DFT results

cesium lithium thorium selenide (CsLiThSe<sub>3</sub>) in No. 63 by r2SCAN+rVV10 shifted to the HSE06 gap -> a-axis refractive index at 589 nm 2.50, n<sub>b</sub>(589 nm) 2.28, c-axis refractive index at 589 nm 2.44
Ti7Br16 in P21/c by r2SCAN+U+rVV10 -> B/G 1.66, v<sub>l</sub> 2.93 km/s, transverse acoustic velocity 1.69 km/s, mean acoustic wave velocity 1.88 km/s, Θ<sub>D</sub> 186 K, minimal lattice thermal conductivity (k<sub>min</sub>) 0.39 W/m-K
W2Mo2S2Te5Se in Cm, +3% biaxial strain in the (001) plane, other dimensions held by DFT (LDA) -> theoretical direct gap E<sub>g</sub>,dir 1.006 eV
C<sub>9</sub>H<sub>9</sub>N<sub>3</sub>O<sub>6</sub> in No. 2 by r2SCAN+rVV10 -> valence-band hole effective mass at an angle of 3° to a 4.3 m0, effective mass of holes at 15° to the c-axis 24 m0
SiIBr<sub>2</sub> in No. 12 by TASK -> theoretical E<sub>gap</sub> 4.74 eV
barium zinc phosphide (Ba<sub>2</sub>ZnP<sub>2</sub>) in No. 72 by r2SCAN+rVV10 -> rms vibrational amplitude of P in the a direction at 298 K 0.107 Å, rms vibrational amplitude of P in the b direction at 298 K 0.102 Å, rms displacement of P along c at 298 K 0.098 Å
Ba-Ga-Sn compound Ba<sub>3</sub>Ga<sub>4</sub>Sn<sub>2</sub> in No. 12 by DFT-PBEsol -> theoretical E<sub>gap</sub> 0.00 eV
Fm-3m Cu(110) on Im-3m Cr(110) by r2SCAN+rVV10 -> separation work 3.56 J m-2, shortest interatomic distance across the interface 2.39 Å, contact potential difference V<sub>CPD</sub> -0.284 eV